When In5GaN6 (space group Pmm2) is calculated with GFN1-xTB (tight binding), the cell volume V is 197.8 Å³, the number of atoms in the cell is 12 and the volume per atom is 16.48 Å³.
We ran GFN1-xTB (tight binding) on B6N3AsP2 (space group Cm, #8) and found that its unit cell volume (Z = 2) is 216.4 Å³.
When ZrHf5O2 (space group C2, #5) is calculated with SevenNet-0 (machine-learned potential), the conventional cell volume is 277.8 Å³, the number of atoms in the cell is 16 and the volume per atom is 17.37 Å³.
We ran revPBE+D3 on Ba3GeS5 (space group Pnma, #62) and found that its cell volume (36 atoms) is 970.9 Å³ and its volume per atom is 26.97 Å³.
We ran DFT (PBE) on Mg3SSe2 (space group Imm2, #44) and found that its volume of the unit cell (Z = 2) is 306.5 Å³.
We ran DFT (r2SCAN) on In2NiAgAu2 (space group C2, #5) and found that its unit cell volume is 219.5 Å³ and its number of atoms in the cell is 12.
We ran DFT (PBEsol) on GeNb2C2Sn (space group I-4m2, #119) and found that its volume of the unit cell (12 atoms) is 207.0 Å³.
When CuPdNiLa2 (space group P21/m, #11) is calculated with DFT (r2SCAN), the unit-cell volume (10 atoms) is 218.5 Å³ and the volume per atom is 21.85 Å³.
When Al3Os2 (space group I4/mmm, #139) is calculated with DFT (r2SCAN), the unit cell volume (Z = 2) is 136.7 Å³ and the volume per atom is 13.67 Å³.
We ran r2SCAN+rVV10 on Ti4MnS8 (space group P-3m1, #164) and found that its unit cell volume is 238.2 Å³, its number of atoms in the cell is 13 and its volume per atom is 18.32 Å³.
When Zn2I3Cl (space group P2221, #17) is calculated with r2SCAN+rVV10, the cell volume V (12 atoms) is 407.6 Å³ and the volume per atom is 33.97 Å³.
We ran DFT (PBEsol) on NaClO3 (space group P213) and found that its unit cell volume is 284.6 Å³ and its number of atoms in the cell is 20.
We ran DFT (r2SCAN) on Zr10CsO4N8 (space group P2/m, #10) and found that its cell volume (Z = 1) is 321.8 Å³.
We ran WC on Si2SnGeO8 (space group Cmm2, #35) and found that its unit cell volume (24 atoms) is 226.4 Å³.
When Pd3Au3Sn2 (space group P-6m2) is calculated with MACE-MPA-0 (machine-learned potential), the cell volume V (Z = 1) is 144.0 Å³ and the volume per atom is 18.00 Å³.
We ran PBE+rVV10L on ZrPbO2Br2 (space group P4mm, #99) and found that its cell volume V is 125.6 Å³ and its number of formula units Z is 1.
When Ga2SbAs (space group P3m1, #156) is calculated with DFT (PBE), the cell volume V is 107.8 Å³ and the number of formula units Z is 1.
We ran r2SCAN+rVV10 on palladium monoselenide (PdSe) (space group P42/mbc, #135) and found that its unit cell volume (48 atoms) is 950.9 Å³ and its volume per atom is 19.81 Å³.
When InFe2Nb (space group Fm-3m, #225) is calculated with DFT (PBEsol), the conventional cell volume (16 atoms) is 221.8 Å³ and the volume per atom is 13.86 Å³.
When Cu2TiPt (space group Cmmm, #65) is calculated with HISS, the unit cell volume is 110.0 Å³ and the number of atoms in the cell is 8.
When tungstic oxide (WO3) (space group P4/nmm, #129) is calculated with PET-OMat-S (machine-learned potential) (remark: doubtful), the conventional cell volume (8 atoms) is 114.8 Å³ and the volume per atom is 14.35 Å³.
When PtGeS (space group R3, #146) is calculated with DFT (r2SCAN), the unit cell volume (hexagonal axes, 36 atoms) is 616.3 Å³.
When Mo2Cr2Te5 (space group P-1, #2) is calculated with r2SCAN+rVV10, the conventional cell volume is 903.2 Å³, the number of formula units Z is 4 and the volume per atom is 25.09 Å³.
We ran hybrid DFT (HSE06) on W8Sn5O22 (space group P63/m, #176) and found that its conventional cell volume is 972.3 Å³ and its number of atoms in the cell is 70.